CsSbO2 (C2/c) | r2SCAN meta-GGA | frequency of the highest polar LO mode: 654 cm^-1
C15H12Br2N2O3 (Cc) | r2SCAN+rVV10 shifted to the HSE06 gap | long-wavelength limit of the optical refractive index n∞: 1.89 | electronic part of the relative permittivity (εel): 3.58 | real refractive index (589 nm): 1.99 | Δn (long-wavelength limit): 0.518 | refractive-index anisotropy at 589 nm: 0.653 | reciprocal dispersive power: 9.7
Ba4Fe2S4I5 (I4/m) | r2SCAN+rVV10 | electron DOS mass mde: 2.1 m_e | conduction band effective density of states Nc at room temperature: 7.9e+19 cm⁻³ | separation between the lowest conduction band and the next one of the same spin: 0.05 eV | valence-band hole effective mass: 14 m_e | mdh*: 8.5 m_e | effective DOS Nv (T = 300 K): 6.2e+20 cm⁻³
Ca3Si9B36C (R3m), holes | HSE06 with spin–orbit coupling | Seebeck coefficient S at T = 900 K and doping concentration 1e+18 cm⁻³: 701 μV K⁻¹ | Seebeck coefficient S at T = 900 K and doping concentration 1e+19 cm⁻³: 503 μV K⁻¹ | Seebeck coefficient S at T = 900 K and doping concentration 1e+20 cm⁻³: 306 μV K⁻¹ | Seebeck coefficient S at T = 900 K and doping concentration 1e+21 cm⁻³: 125 μV K⁻¹
InAl3P3Sb (Pmm2), +1.5% isotropic strain within the (001) plane | HSE06 hybrid DFT | lowest q = 0 optical phonon frequency ν_opt (minus sign if imaginary): 68.44 cm^-1
Ba2ZnAl7 (P-4m2), potassium incorporated on the barium sublattice, substitution level 1/8 | r2SCAN meta-GGA | unit-cell edge length a: 4.515 angstrom | unit-cell edge length c: 11.41 angstrom | ⟨d⟩ from the doped site to its 16 NNs: 3.544 angstrom | volumetric strain based on volume per atom: -0.463 %
Mg2Sc2Pt4B (I4/mmm) | DFT (PBEsol) | lowest q = 0 optical phonon frequency ν_opt (minus sign if imaginary): -38.05 cm^-1
MAX-phase Ti2AlN (0001)/orthorhombic BaCO3 (100) interface | r2SCAN+rVV10 | minimum atom–atom distance between film and substrate: 1.97 angstrom | interface dipole (ID): 2.28 eV